* Sn₂SbSe (space group P4mm): r2SCAN+rVV10 distance to the convex hull 36 meV atom⁻¹, E_coh per atom 3.32 eV per atom, N(EF) 0.25 per eV per atom, bare Sommerfeld coefficient 2.40 mJ/(mol K²), calculated density 6.45 g/cm3, formation energy with SOC -0.204 eV per atom
* Sr₂MgPt₄As₃ (space group P-4m2): r²SCAN distance to the convex hull 123 meV atom⁻¹, E_coh per atom 4.53 eV per atom, N(EF) 0.47 per eV per atom, bare Sommerfeld coefficient 11.1 mJ/(mol K²), calculated density 9.98 g/cm3, formation energy with SOC -0.844 eV per atom
* Ta₃C (space group Pmmn): r²SCAN distance to the convex hull 104 meV atom⁻¹, E_coh per atom 8.29 eV per atom, N(EF) 0.36 per eV per atom, bare Sommerfeld coefficient 3.44 mJ/(mol K²), calculated density 15.27 g/cm3, formation energy with SOC -0.431 eV per atom
* Ni₄Sb (space group Imma): r²SCAN distance to the convex hull 102 meV atom⁻¹, E_coh per atom 4.23 eV per atom, N(EF) 0.94 per eV per atom, bare Sommerfeld coefficient 11.05 mJ/(mol K²), calculated density 9.63 g/cm3, formation energy with SOC 0.003 eV per atom